Computed values

Compound & Functional & Spin moment of copper [μ_B] \\
\hline
Tl-2212 (Tl2Ba2CaCu2O8) & PBE+D3 & 0.00 \\